Simulation summary

Ti5MoN6 (C2/m), compare: mixture by PBEsol against the same mixture relaxed again -> formation energy with respect to competing phases (PBEsol) 28 meV/atom
LiMgGa10O16 (C222_1), compare: mixture by PBEsol against the same mixture relaxed again -> formation energy with respect to competing phases (PBEsol) 27 meV/atom